F11 Hf2 Pr1 (space group Ibam) by G0W0 from r2SCAN (remark: 4f levels left out) => calculated difference between the direct and fundamental G0W0 band gaps without excitonic effects 0.08 eV